PET-OMAD-S (machine-learned potential) gives V₂CrRuN₄ [P3m1, #156] (-3.6% axial strain in the [11̄00] direction) a volume of 8.3 Å3/atom.